DFT results

r²SCAN+rVV10 gives aluminum monosulfide in R3̄m (remark: no self-trapped carrier was found) an electron self-trapping energy of 0.00 eV.